Calculated properties

Task: estimate the r²SCAN result for BaZnSn2 [Cmcm].
Answer: absorptive part of the interband relative permittivity at 3 eV 17 and absorptive part of the interband relative permittivity at 5 eV 5.6

Q: What does r²SCAN give for LiLa2Ge4Si2 [Cmmm]?
A: The absorptive part of the interband relative permittivity at 0.5 eV is 83, the absorptive part of the interband relative permittivity at 0.75 eV is 52, the absorptive part of the interband relative permittivity at 1 eV is 38, the absorptive part of the interband relative permittivity at 1.25 eV is 29, the absorptive part of the interband relative permittivity at 1.5 eV is 22 and the absorptive part of the interband relative permittivity at 2 eV is 16.

Q: What does r²SCAN give for Dy3Ni6Al2 [Im-3m]?
A: The absorptive part of the interband relative permittivity at 0.5 eV is 94, the absorptive part of the interband relative permittivity at 0.75 eV is 63, the absorptive part of the interband relative permittivity at 1 eV is 35, the absorptive part of the interband relative permittivity at 1.25 eV is 26, the absorptive part of the interband relative permittivity at 1.5 eV is 26 and the absorptive part of the interband relative permittivity at 2 eV is 29.

Q: What does r²SCAN give for TiVFe2 [Fm-3m]?
A: The absorptive part of the interband relative permittivity at 3 eV is 17 and the absorptive part of the interband relative permittivity at 5 eV is 9.3.

Task: estimate the r²SCAN result for triiron aluminide [P2/m].
Answer: absorptive part of the interband relative permittivity at 3 eV 13 and absorptive part of the interband relative permittivity at 5 eV 6.6

Task: estimate the r²SCAN result for MgRh3B [P63/mmc].
Answer: absorptive part of the interband relative permittivity at 0.5 eV 69, absorptive part of the interband relative permittivity at 0.75 eV 53, absorptive part of the interband relative permittivity at 1 eV 39, absorptive part of the interband relative permittivity at 1.25 eV 33, absorptive part of the interband relative permittivity at 1.5 eV 22 and absorptive part of the interband relative permittivity at 2 eV 31

Q: What does r²SCAN give for Ti2WCu [Fm-3m]?
A: The absorptive part of the interband relative permittivity at 0.5 eV is 56, the absorptive part of the interband relative permittivity at 0.75 eV is 91, the absorptive part of the interband relative permittivity at 1 eV is 49, the absorptive part of the interband relative permittivity at 1.25 eV is 39, the absorptive part of the interband relative permittivity at 1.5 eV is 35 and the absorptive part of the interband relative permittivity at 2 eV is 30.

Task: estimate the r²SCAN result for HfNbB3 [Cmcm].
Answer: absorptive part of the interband relative permittivity at 3 eV 15 and absorptive part of the interband relative permittivity at 5 eV 11

Q: What does r²SCAN give for LaCoCuAl5 [Imm2]?
A: The absorptive part of the interband relative permittivity at 3 eV is 15 and the absorptive part of the interband relative permittivity at 5 eV is 8.6.

Task: estimate the r²SCAN result for NbMn4Ir [F-43m].
Answer: absorptive part of the interband relative permittivity at 3 eV 21 and absorptive part of the interband relative permittivity at 5 eV 11

Q: What does r²SCAN give for β-PdZn [P4/mmm]?
A: The absorptive part of the interband relative permittivity at 0.5 eV is 33, the absorptive part of the interband relative permittivity at 0.75 eV is 18, the absorptive part of the interband relative permittivity at 1 eV is 11, the absorptive part of the interband relative permittivity at 1.25 eV is 8.2, the absorptive part of the interband relative permittivity at 1.5 eV is 7.4 and the absorptive part of the interband relative permittivity at 2 eV is 7.9.

Task: estimate the r²SCAN result for V2RhGa [I4/mmm].
Answer: absorptive part of the interband relative permittivity at 0.5 eV 36, absorptive part of the interband relative permittivity at 0.75 eV 43, absorptive part of the interband relative permittivity at 1 eV 48, absorptive part of the interband relative permittivity at 1.25 eV 43, absorptive part of the interband relative permittivity at 1.5 eV 36 and absorptive part of the interband relative permittivity at 2 eV 34

Task: estimate the r²SCAN result for Sc2Mg2Ni [I4/mmm].
Answer: absorptive part of the interband relative permittivity at 0.5 eV 57, absorptive part of the interband relative permittivity at 0.75 eV 42, absorptive part of the interband relative permittivity at 1 eV 28, absorptive part of the interband relative permittivity at 1.25 eV 29, absorptive part of the interband relative permittivity at 1.5 eV 24 and absorptive part of the interband relative permittivity at 2 eV 17

Q: What does r²SCAN give for CaNi2B2 [C2/c]?
A: The absorptive part of the interband relative permittivity at 3 eV is 9.9 and the absorptive part of the interband relative permittivity at 5 eV is 4.8.

Q: What does r²SCAN give for CuAu3Al2 [C2/m]?
A: The absorptive part of the interband relative permittivity at 0.5 eV is 100, the absorptive part of the interband relative permittivity at 0.75 eV is 60, the absorptive part of the interband relative permittivity at 1 eV is 37, the absorptive part of the interband relative permittivity at 1.25 eV is 32, the absorptive part of the interband relative permittivity at 1.5 eV is 27 and the absorptive part of the interband relative permittivity at 2 eV is 19.

Task: estimate the r²SCAN result for La2PdGa2 [C2/m].
Answer: absorptive part of the interband relative permittivity at 0.5 eV 67, absorptive part of the interband relative permittivity at 0.75 eV 48, absorptive part of the interband relative permittivity at 1 eV 40, absorptive part of the interband relative permittivity at 1.25 eV 28, absorptive part of the interband relative permittivity at 1.5 eV 22 and absorptive part of the interband relative permittivity at 2 eV 13